Calculated properties

* Zr3Se2Te4 in P-3m1, neutral v_Zr defect (next to 6 Te), 36-atom supercell, elemental reference states: HSE06+D3(BJ) (remark: doubtful: it includes the strain energy of another functional's geometry) E_form 6.15 eV
* SrAu2 in Imma, neutral Sr vacancy, Sr-rich: r²SCAN E_form 3.21 eV
* WGeSi in I4mm, neutral v_W defect (next to 5 Ge and 5 Si), 36-atom supercell, elemental reference states: PBEsol (remark: doubtful: it relaxed to a cell whose proportions differ from the given one's by over 8%) E_form 2.61 eV
* K3Ta2NbO9 in Cmmm, neutral O vacancy (site 2 of 4), 30-atom cell, from the pure elements: PBEsol E_form 5.72 eV
* Fe2Pt in I4/mmm, neutral Fe vacancy, Fe-rich: r²SCAN E_form 0.94 eV
* ruthenarsenite (RuAs), neutral v_Ru defect, Ru-rich: r²SCAN E_form 0.26 eV
* Mg2WRh3 in P4/mmm, neutral Mg vacancy, 24-atom cell, from the pure elements: optB86b-vdW (remark: doubtful: it includes the strain energy of another functional's geometry) E_form 2.70 eV
* MoCoPt14 in P4/mmm, neutral Mo-on-Pt antisite (site 5 of 5), 32-atom cell, from the pure elements: PBEsol E_form -0.98 eV
* Nb2Ni3Si in R-3m, neutral Ni-on-Nb antisite, 24-atom cell, from the pure elements: SCAN (remark: doubtful: it includes the strain energy of another functional's geometry) E_form 0.29 eV
* In5Al2As7 in I-4m2, neutral In_Al defect, 28-atom supercell, elemental reference states: optB86b-vdW (remark: doubtful: it includes the strain energy of another functional's geometry) E_form 0.63 eV
* Mg3N2 in Ia-3, neutral v_Mg defect, Mg-rich: r²SCAN E_form 5.44 eV
* ordered TiTa2.5Nb0.5 in I4/mmm, neutral v_Ta defect (next to 8 Ta), 32-atom supercell, elemental reference states: r²SCAN E_form 2.66 eV